Calculated properties

* K$_2$BaAcF$_8$ [I-4m2, #119]: r2SCAN net moment 0.08 μB/atom
* MnFe [P4/mmm, #123]: r2SCAN net moment 1.25 μB/atom
* U2Co3Ge [P63/mmc]: r2SCAN net moment 0.00 μB/atom
* In$_3$Ti$_8$O$_4$Te$_8$ [P4/mmm, #123]: r2SCAN net moment 0.00 μB/atom
* U$_2$SbN$_2$(11-20) surface [P-3m1, #164], 3.8 Å slab: r2SCAN net moment 0.60 μB/atom
* Zr4Ag2O [Fd-3m]: r2SCAN net moment 0.23 μB/atom
* Cu$_2$VO$_5$ [Pnnm, #58]: r2SCAN net moment 0.00 μB/atom
* europium trihydroxide [P6$_3$/m, #176]: r2SCAN net moment 0.86 μB/atom
* Ni$_{14}$CuZn [Amm2, #38]: r2SCAN net moment 0.57 μB/atom
* disodium tetrasulfide [I-42d, #122]: r2SCAN net moment 0.00 μB/atom
* CoNi3S4 [P-43m]: r2SCAN net moment 0.18 μB/atom
* Ba$_3$BiRuIrO$_9$ [Cc, #9]: r2SCAN net moment 0.00 μB/atom